Calculated properties

Al(110)/BAsO4(100) by r2SCAN+rVV10 with HSE06 band edges (remark: this method failed a lab check: a barrier's change between two metals on one substrate) => n-SBH 0.862 eV, p-SBH 5.88 eV
Sb(0001) in contact with baddeleyite-structured ZrO2(111) by r2SCAN+rVV10 with HSE06 band edges => n-SBH 1.67 eV
NbC(100)/B4C(010) by r2SCAN+rVV10 with HSE06 band edges (remark: this method failed a lab check: a barrier's change between two metals on one substrate) => n-SBH 2.35 eV, p-SBH 1.43 eV
hexagonal Co(0001)/CaCl2(010) by r2SCAN+rVV10 with HSE06 band edges (remark: this method failed a lab check: a barrier's change between two metals on one substrate) => n-SBH 2.96 eV, p-SBH 4.08 eV
CaSi2/AlGaN2(0001) by r2SCAN with HSE06 band edges (remark: this method failed its lab check) => n-SBH 1.45 eV, p-SBH 2.73 eV
monolayer WSi2N4 on 1T-TaSe2 by r2SCAN+rVV10 with HSE06 band edges (remark: this method failed a lab check: a barrier's change between two contacts, against spectra) => n-SBH 2.006 eV, p-SBH 0.688 eV
Co2Si(001)/trigonal GeO2(10-10) by r2SCAN+rVV10 with HSE06 band edges (remark: this method failed a lab check: a barrier's change between two metals on one substrate) => n-SBH 1.31 eV, p-SBH 4.12 eV
CaGe/Si(111) by r2SCAN with HSE06 band edges => n-SBH 0.648 eV, p-SBH 0.471 eV
Er(0001)/InTaO4(010) by r2SCAN+rVV10 with HSE06 band edges (remark: this method failed a lab check: a barrier's change between two metals on one substrate; 4f levels left out) => n-SBH 1.01 eV, p-SBH 4.35 eV
TiNi on InGaAs2(110) by r2SCAN with HSE06 band edges (remark: this method failed its lab check) => n-SBH -0.27 eV, p-SBH 0.79 eV
LaSe(100)/KMgH3(110) by r2SCAN+rVV10 with HSE06 band edges (remark: this method failed a lab check: a barrier's change between two metals on one substrate) => n-SBH 0.25 eV, p-SBH 3.36 eV
TaIrTe4(001)/CdP2(100) by r2SCAN+rVV10 with HSE06 band edges (remark: this method failed a lab check: a barrier's change between two metals on one substrate) => n-SBH 1.48 eV, p-SBH 0.634 eV
monolayer ZrSe3 in contact with ZrSiSe by r2SCAN+rVV10 with HSE06 band edges (remark: this method failed a lab check: a barrier's change between two contacts, against spectra) => n-SBH 0.402 eV, p-SBH 0.822 eV
monolayer ZrNCl on Ir(100) by r2SCAN+rVV10 with HSE06 band edges (remark: this method failed a lab check: a barrier's change between two contacts, against spectra) => n-SBH 0.453 eV, p-SBH 2.43 eV
hexagonal C(0001)/Ba2HfS4(001) by r2SCAN+rVV10 with HSE06 band edges (remark: this method failed a lab check: a barrier's change between two metals on one substrate) => n-SBH 1.19 eV, p-SBH 0.429 eV
Cr(110) in contact with ZnGa2O4(001) by r2SCAN+rVV10 with HSE06 band edges => n-SBH 0.567 eV